Calculated properties

crystal  symmetry  method  unit-cell volume (10 atoms) [Å³]
Pb2HfTiO6  P4mm  r2SCANh  133.9